We ran r2SCAN+rVV10 with HSE06 band edges on antisite tellurium on the cadmium sublattice (TeCd) in Ag₂CdSiTe₄ (space group I4̄2m, #121) (in the growth that favours it most) and found that its formation energy with Fermi level in mid gap is 0.93 eV.
When Ba3Sn4P6 (space group P21/m) is calculated with r2SCAN+rVV10, the formation energy is -0.7 eV/atom.
We ran DFT-r2SCAN on CsAlPH (space group P63mc) and found that its hole mass (in the ab plane) is 1.6 m_e and its hole mass (along c) is 0.78 m_e.
We ran DFT (LDA) on anglesite (lead sulfate) (remark: of the electrons alone, at long wavelengths) and found that its refractive index is 1.97 and its birefringence is 0.0249. When it is measured, the refractive index is 1.88 (at 589 nm) and the size of the birefringence is 0.017 (anglesite, single crystal, at 589 nm, natural gem crystal).
When hole-type charge carriers in YAl₃C₃ (space group P6₃/mmc, #194) is calculated with HSE06 with spin–orbit coupling, the Seebeck coefficient at 900 K (doping 1e+19 per cm³) is 324 μV/K, the Seebeck coefficient at 900 K (doping 1e+20 per cm³) is 184 μV/K and the Seebeck coefficient at 900 K (doping 1e+21 per cm³) is 87 μV/K.
When scandium tantalate (space group C2/c, #15) is calculated with DFT-r2SCAN, the static dielectric constant is 26.
When a (110)-oriented surface of YScIrZn (space group F4̄3m, #216) (9.5 Å film) is calculated with vdW-DF3-opt1, the work function is 3.5 eV.
When LiGaGe₂Si₅As₂ (space group P3m1, #156) (temperature: 300) is calculated with Boltzmann equation in PET-MAD, on a structure that the potential relaxed and DFT didn't (remark: without scattering by electrons), the mean lattice thermal conductivity at 300 K by the Boltzmann equation in a learned potential is 18.89 W/(m K), the lattice thermal conductivity in its best direction at 300 K by the Boltzmann equation in a learned potential is 26.37 W/(m K), the lattice thermal conductivity in its worst direction at 300 K by the Boltzmann equation in a learned potential is 3.91 W/(m K), the ratio of the best direction's lattice thermal conductivity to the worst's at 300 K by the Boltzmann equation in a learned potential is 6.74, the mean lattice thermal conductivity with one isotope of each element at 300 K by the Boltzmann equation in a learned potential is 20.25 W/(m K) and the lattice thermal conductivity along a at 300 K by the Boltzmann equation in a learned potential is 26.37 W/(m K).
When Zr2CdC (space group P63/mmc) (on the lattice of Zr2InC) is calculated with DFT-r2SCAN, the phonon-limited resistivity at 300 K is 29 μΩ cm.
We ran DFT-r2SCAN on MgSi(BO₃)₂ (space group R3̄, #148) (at 300 K) and found that its lattice thermal conductivity (a) is 30 W/(m K), its lattice thermal conductivity (b) is 30 W/(m K) and its lattice thermal conductivity (c) is 16 W/(m K).
When K₃Pu₂ZrS₆ (space group C2/m, #12) is calculated with DFT-HSE06, the theoretical band gap is 0.0 eV.
We ran r2SCAN+rVV10 on R-3m Ba3P2O8(01-15) on P63mc CdSe(10-10) and found that its work of separation is 0.48 J/m², its shortest distance across is 2.27 Å and its interface dipole is -1.01 eV.
We ran r2SCAN+rVV10 with HSE06 band edges on I4/m barium calcium tungstate (101) covered by P3̄m1 titanium disulfide (0001) and found that its valence offset (film less substrate) is 0.43 eV and its conduction offset (film less substrate) is -3.20 eV.
We ran DFT-HSE06 on YCuS₂ (space group C2/m, #12) and found that its shortest distance from Cu to another atom is 2.331 Å.
When In₄ZnS₃ (space group P2/c, #13) is calculated with DFT-r2SCAN, the theoretical band gap is 0.0 eV.
We ran DFT-r2SCAN on the 99Ru Mössbauer parameters of HoRu₄B₄ (space group I4₁/acd, #142) and found that its isomer shift against Ru metal (Ru) is -0.21 mm/s, its quadrupole coupling (Ru) is -0.44 mm/s, its field gradient Vzz (Ru) is -5.68 ×10²¹ V/m² and its field gradient's asymmetry (Ru) is 0.87.
We ran DFT-r2SCAN on CrUSe₃ (space group Pnma, #62) (at 600 K) and found that its cubic forces at classical thermal displacements percent of harmonic is 27, its four phonon percent of heat carrying phonons scattering is 23 and its tunnelling percent of conductivity is 32.
When Pt₂TiO₆ (space group P4₂/mnm, #136) is calculated with r2SCAN+U, the lowest thermal expansion in any direction at 300 K by r2SCAN+U is 2.2 10⁻⁶/K and the highest thermal expansion in any direction at 300 K by r2SCAN+U is 3.8 10⁻⁶/K.
We ran DFT-r2SCAN on Cr₂As (space group P6̄2m, #189) (remark: metallic, and in good metals electrons carry most of the heat) and found that its bulk over shear modulus is 1.73, its longitudinal sound speed is 4.98 km/s, its transverse sound speed is 2.84 km/s, its mean sound speed is 3.16 km/s, its Debye temperature is 379 K and its minimum lattice thermal conductivity is 0.96 W/(m K).
We ran DFT-r2SCAN on kagome iron germanide (at 600 K) (remark: metallic, and in good metals electrons carry most of the heat; the lattice part leaves out scattering by electrons, so may be too high) and found that its lattice thermal conductivity (a) is 4.0 W/(m K), its lattice thermal conductivity (b) is 4.0 W/(m K) and its lattice thermal conductivity (c) is 4.5 W/(m K).
When CaO2 (space group I4/mmm) is calculated with DFT-HSE06, the theoretical band gap is 5.0 eV.
We ran r2SCAN+rVV10 on Pm-3n W(110) on F-43m ZnTe(110) and found that its shortest distance across is 2.58 Å and its interface dipole is 0.41 eV.
When Tb₄FeGa₁₂ (space group Im3̄m, #229) is calculated with DFT-r2SCAN, the plasma frequency is 4.03 eV, the rms Fermi velocity is 6.46 ×10⁵ m/s, the resistivity times mean free path is 21.0 ×10⁻¹⁶ Ω m² and the spin polarisation of current is -24 %.
When Ti₃Nb₃Au₂ (space group R32, #155) is calculated with DFT-r2SCAN (remark: metallic, and in good metals electrons carry most of the heat), the electronic thermal conductivity by Wiedemann Franz at 300 K is 12 W/(m K), the bulk over shear modulus is 2.06, the longitudinal sound speed is 5.38 km/s, the transverse sound speed is 2.92 km/s, the mean sound speed is 3.26 km/s, the Debye temperature is 377 K and the minimum lattice thermal conductivity is 0.94 W/(m K).
When Ac₃ScP₂N₆ (space group P3̄m1, #164) is calculated with DFT-r2SCAN, the electron density of states mass is 1.0 m_e, the effective density of conduction states at 300 K is 2.6e+19 per cm³, the distance to the next conduction band is 1.06 eV, the hole mass is 1.7 m_e, the hole density of states mass is 2.2 m_e and the effective density of valence states at 300 K is 8.3e+19 per cm³.
When Zr2Ru5InB2 (space group P4/mbm) is calculated with DFT-r2SCAN, the volume is 14 Å³/atom.
We ran r2SCAN+rVV10 on Rb₃NaNp₂Te₆ (space group C2/m, #12) and found that its field gradient Vzz (Na) is 0.179 ×10²¹ V/m², its field gradient's asymmetry (Na) is 0.47, its quadrupole coupling size (Na) is 0.451 MHz and its highest NQR line (Na) is 0.234 MHz.
We ran r2SCAN+rVV10 on a titanium disulfide contact to 1L-WS₂ and found that its unrelaxed work of separation is 0.281 J/m², its spacing is 3.32 Å, its work function of the contact is 5.95 eV and its change of vacuum level on adding the sheet is -0.219 eV.
We ran DFT-r2SCAN on Pd₈ZnP₂ (space group C2/m, #12) and found that its permittivity at 633 nm (ε1) is -4.0 and its permittivity at 633 nm (ε2) is 17.
We ran r2SCAN+rVV10 on CaPbI₄ (space group C2/m, #12) and found that its hole mass (at 5° from the normal to the ab plane) is 0.60 m_e, its hole mass (along b) is 1.0 m_e and its hole mass (at 5° from a) is 1.2 m_e.
When K₅H₄F (space group R3̄m, #166) (+2.4% shear strain between [0001] and [11-20]) is calculated with SevenNet-0 (machine-learned potential), the lowest optical phonon at the zone centre (negative if imaginary) is 45.80 cm⁻¹.
We ran DFT-r2SCAN on AlSiP (space group P3m1) (no spin) and found that its volume is 20 Å³/atom.